1. Ge4Te3S in P2/c: an optimally tuned hybrid (PBE-based) tuned share of exact exchange at short range 20.5 %, spread of the Wannier function that it's tuned on 4.58 Å²
2. MoVTe4 in Cm, sheet, 3 layers: r²SCAN+D3(BJ) cleavage energy 0.57 J/m2
3. BaSrCoN2 in C2/m, temperature: 300: Boltzmann equation in the hybrid HSE06 mean width of the phonons, as a share of their frequency, at 300 K by the Boltzmann equation in HSE06 3.44 %, share of the lattice thermal conductivity that is tunnelling between modes at 300 K by the Boltzmann equation in HSE06 6.10 %
4. K2VCl3F in Immm: MS1 (remark: not the ground state; doubtful: it includes the strain energy of another functional's geometry) formation energy -2.13 eV/atom